crystal; symmetry; system; theory; result
tetragonal Mg₄MnSeTe₄; I-4; evaluated at temperature T = 300 K; r²SCAN+rVV10; "intragrain lattice thermal conductivity along a for a grain size of 100 nm 3.4 W/m-K; κL ∥ b (within one 100 nm grain) 3.4 W/m-K; single-grain lattice thermal conductivity κl (c axis, 100 nm grain) 3.2 W/m-K"
tetragonal InPS₄; P-42c; -; r²SCAN+rVV10; formation enthalpy -0.4 eV/atom